First-principles data

crystal  symmetry  system  functional  result
Co6 Fe1  No. 12  -  DFT (r2SCAN)  density of states at the Fermi energy 0.86 per eV per atom
Ba6 Np1 O8  No. 225  -  DFT (r2SCAN)  crystallographic density D_x 6.08 g/cc; formation energy with respect to competing phases 26 meV atom⁻¹; crystal binding energy relative to isolated atoms 5.58 eV per atom
Nb1 O4 Sb1  No. 33  -  DFT (r2SCAN)  atomization energy per atom 5.69 eV per atom
Ca1 Lu2 O4  No. 227  p-type carriers  HSE06 + spin-orbit coupling  thermoelectric power (TEP) at 900 K with doping of 1e+18 per cubic centimetre 858 uV/K; thermoelectric power (TEP) at 900 K with doping of 1e+19 per cubic centimetre 659 uV/K; thermoelectric power (TEP) at 900 K with doping of 1e+20 per cubic centimetre 461 uV/K; thermoelectric power (TEP) at 900 K with doping of 1e+21 per cubic centimetre 262 uV/K